Calculated properties

Crystal & Space group & Case & Method & Result & observed \\
\hline
otavite (CdCO$_3$) & R$\bar{3}$c & - & DFT (PBEsol) & lowest zone-center optical phonon frequency (negative if imaginary) 89.07 cm⁻¹; average κ$_L$ at 300 K 4.198 W/mK; in-plane (⊥ c) lattice thermal conductivity at 300 K 4.312 W/mK; κ$_L$,c(300 K) 3.970 W/mK; isotopically pure lattice thermal conductivity κ$_{pure}$ at 300 K, averaged over x, y and z 4.235 W/mK & - \\
trigonal YBiBr$_6$ & P312 & temperature: 300, bands: hse06, carriers: holes, doping: 19 & AMSET (r²SCAN's bands fitted to HSE06's, with spin-orbit coupling) & fraction of hole scattering due to polar phonons in the pure crystal at 300 K 89 %; polar optical phonon scattering rate of holes in the pure crystal at 300 K 553.3 per ps; p-type Seebeck coefficient S (10¹⁹ cm⁻³, 300 K, AMSET) 455 μV/K & - \\
Sr2PCl & I41/amd & - & r²SCAN+rVV10 & calculated minimum vertical gap between the valence and conduction bands 1.40 eV & - \\
orthorhombic PtBe$_2$ & Pnma & - & r2SCAN meta-GGA & cell volume per atom 10.4 Å^3/atom & - \\
hexagonal Ti$_3$Pt$_3$Al$_2$ & P6$_3$/mcm & - & r2SCAN meta-GGA & ΔE$_f$ -0.97 eV/atom & - \\
orthorhombic Ti$_2$O$_3$ & Immm & - & r²SCAN+rVV10 & calculated density 4.58 g/cm^3; energy relative to the most stable decomposition products 25 meV atom⁻¹; E$_{coh}$ per atom 6.89 eV/atom; electronic DOS g(E$_F$) 0.47 per eV per atom & Ti2O3 (R-3c): cohesive energy 6.641 eV per atom (heats of formation); Ti2O3 (corundum type, R-3c): density 4486 kg/m³ \\
tetragonal K$_2$ZrMoN$_4$ & I$\bar{4}$ & - & r²SCAN, averaged at 300 K & direction-averaged hole mass 1.45 m_0 & - \\
monoclinic NaCl & C2/m & - & r2SCAN meta-GGA & calculated minimum vertical gap between the valence and conduction bands 5.68 eV & NaCl (NaCl type, Fm-3m): band gap 8.5 eV \\